Computed values

- MnBaTeO₆ (P312): r2SCAN phonon mean-free-path at a normalised accumulated thermal conductivity of 0.5 at 300 K (Peierls–Boltzmann equation, r²SCAN) 27.7 nm, 4-phonon to total scattering rate ratio for heat-carrying modes (phonon BTE, r2SCAN, 300 K) 5.6 %
- IrAl₆O₁₂ (R3̄): r2SCAN phonon mean-free-path at a normalised accumulated thermal conductivity of 0.5 at 300 K (Peierls–Boltzmann equation, r²SCAN) 45.5 nm, 4-phonon to total scattering rate ratio for heat-carrying modes (phonon BTE, r2SCAN, 300 K) 3.1 %
- MgSb4Te7 (P-3m1): r2SCAN+rVV10 phonon mean-free-path at a normalised accumulated thermal conductivity of 0.5 at 300 K (Peierls–Boltzmann equation, r²SCAN) 10.9 nm, isotopically pure average lattice thermal conductivity at 300 K (r2SCAN, BTE) 1.26 W/(m K), 4-phonon to total scattering rate ratio for heat-carrying modes (phonon BTE, r2SCAN, 300 K) 8.5 %, highest principal lattice thermal conductivity (LTC) at 300 K from an r2SCAN phonon BTE calculation 1.67 W/(m K)
- WCdN₂ (P6₃/mmc): r2SCAN phonon mean-free-path at a normalised accumulated thermal conductivity of 0.5 at 300 K (Peierls–Boltzmann equation, r²SCAN) 24.5 nm, 4-phonon to total scattering rate ratio for heat-carrying modes (phonon BTE, r2SCAN, 300 K) 10.7 %, bulk-normalised phonon thermal conductivity κph/κph,bulk at grain size d = 50 nm and T = 300 K (r2SCAN) 65.2 %